With DFT-PBEsol, we obtain for LaNi2Ga (R-3m) a min. optical phonon freq. at Γ (imag. as negative) of 83.44 cm⁻¹, an ab-plane electron-phonon resistivity at room temperature of 17.88 μΩ·cm, a phonon-induced electrical resistivity in the c direction at room temperature of 42.41 μΩ·cm, an electron-phonon coupling parameter of 0.441 and an average distance an electron travels between collisions at room temperature of 5.286 nm.

Calculations on La5Ag (P4/mmm) (+2% biaxial strain in the (110) plane) with DFT-PBEsol yield a min. optical phonon freq. at Γ (imag. as negative) of 38.61 cm⁻¹.

With hybrid DFT (HSE06), we obtain for NbIr (P4/mmm) (-1.5% axial strain along [100] at fixed cross-section) a min. optical phonon freq. at Γ (imag. as negative) of 154.7 cm⁻¹.

Calculations on PdCuAsO (P4/nmm) with MACE-MPA-0 (machine-learned potential) yield a min. optical phonon freq. at Γ (imag. as negative) of 29.34 cm⁻¹.

With DFT-PBEsol, we obtain for K3RbAu2Sb2 (Pm) a min. optical phonon freq. at Γ (imag. as negative) of 30.73 cm⁻¹.

Calculations on AgCuAl2 (I-4m2) with DFT-PBEsol yield a min. optical phonon freq. at Γ (imag. as negative) of 114.1 cm⁻¹, an ab-plane electron-phonon resistivity at room temperature of 8.149 μΩ·cm, a phonon-induced electrical resistivity in the c direction at room temperature of 10.36 μΩ·cm, an electron-phonon coupling parameter of 0.442 and an average distance an electron travels between collisions at room temperature of 9.977 nm.

With DFT (r2SCAN), we obtain for Pt2Mo-type VNi2 (biaxially strained by -2.4% in the (001) plane, cell otherwise fixed) a min. optical phonon freq. at Γ (imag. as negative) of 208.2 cm⁻¹.

Calculations on Zr2AgIn (Cmmm) with DFT-PBEsol yield a min. optical phonon freq. at Γ (imag. as negative) of 84.31 cm⁻¹, an electron-phonon coupling parameter of 0.496 and an average distance an electron travels between collisions at room temperature of 4.648 nm.

With PET-OMat-S (machine-learned potential), we obtain for CdHg2ZnTe4 (P-4m2) ((110) plane strained biaxially by -2%) a min. optical phonon freq. at Γ (imag. as negative) of 22.97 cm⁻¹.

With rVV10, we obtain for monoclinic As2Se3 a min. optical phonon freq. at Γ (imag. as negative) of 15.15 cm⁻¹.

Calculations on HfZrAl2N4 (R3m) with PET-OMat-S (machine-learned potential) yield a min. optical phonon freq. at Γ (imag. as negative) of 121.5 cm⁻¹.

Calculations on CaAgSeCl (R-3m) with PET-OMat-S+D3(BJ) (machine-learned potential) yield a min. optical phonon freq. at Γ (imag. as negative) of 47.56 cm⁻¹.

Calculations on AgCd2InS4 (I-42m) (under 3 GPa pressure) with SevenNet-l3i5+D3(BJ) (machine-learned potential) yield a min. optical phonon freq. at Γ (imag. as negative) of 27.94 cm⁻¹.

With DFT (r2SCAN), we obtain for InAl3P3As (Pmm2) (+0.75% biaxial strain in the (001) plane) a min. optical phonon freq. at Γ (imag. as negative) of 76.30 cm⁻¹, an average high-frequency dielectric constant of 8.070 and a zero-frequency electronic refractive index (directional average) of 2.841.

Calculations on YAuIn (P-62m) with DFT (r2SCAN) yield a min. optical phonon freq. at Γ (imag. as negative) of 66.13 cm⁻¹.

With DFT (LDA), we obtain for epsilon-InSe (+1% axial strain in the [11-20] direction) a min. optical phonon freq. at Γ (imag. as negative) of 18.07 cm⁻¹.

Calculations on TiWRhAl3 (Amm2) with SevenNet-0 (machine-learned potential) yield a min. optical phonon freq. at Γ (imag. as negative) of 42.42 cm⁻¹.

With SevenNet-l3i5 (machine-learned potential), we obtain for Cu2MnGeS2Te2 (C2) a min. optical phonon freq. at Γ (imag. as negative) of 55.83 cm⁻¹.

With hybrid DFT (HSE06), we obtain for ScRhCu2 (P4/mmm) a min. optical phonon freq. at Γ (imag. as negative) of 149.1 cm⁻¹.

Calculations on PbSn4Te5 (R-3m) with DFT (r2SCAN) yield a min. optical phonon freq. at Γ (imag. as negative) of -42.30 cm⁻¹.

Calculations on Mg2YPd2 (I4/mmm) (at the lattice parameters of Mg2YNi2) with DFT (r2SCAN) yield a min. optical phonon freq. at Γ (imag. as negative) of 105.5 cm⁻¹.

With DFT-PBEsol, we obtain for 3R-LaCuO2 a min. optical phonon freq. at Γ (imag. as negative) of 112.8 cm⁻¹, a κ_l,avg (300 K) of 13.94 W/m·K, a κ_L perpendicular to c at room temperature of 12.32 W/m·K, a κ_L along the c axis at room temperature of 17.18 W/m·K and a κ_l,avg (300 K, no isotope scattering) of 14.00 W/m·K.

Calculations on Ca2FeAgO6 (R-3) with CHGNet 0.3.0 (machine-learned potential) yield a min. optical phonon freq. at Γ (imag. as negative) of 26.33 cm⁻¹.

With DFT-PBEsol, we obtain for CaC2N2Se2 (C2/c) a min. optical phonon freq. at Γ (imag. as negative) of 41.90 cm⁻¹.